* F6 Sr1 Zn2 (P3̄1m), +2% uniaxial strain along [1-100], other dimensions held: GGA-PBEsol lowest optical phonon at the zone centre (negative if imaginary) 97.56 cm⁻¹, mean electronic relative permittivity 2.310, long-wavelength refractive index (mean over directions) 1.520
* Cl1 Cr1 Te1 (P3m1): r²SCAN+rVV10 electrons per atom (filled shells, Cr 3d) 4.8, band centre from the valence band top (filled shells, Cr 3d) -2.17 eV, electrons per atom (filled shells, Te 5s) 1.8, band centre from the valence band top (filled shells, Te 5s) -10.97 eV, electrons per atom (filled shells, Te 5p) 4.3, band centre from the valence band top (filled shells, Te 5p) -2.46 eV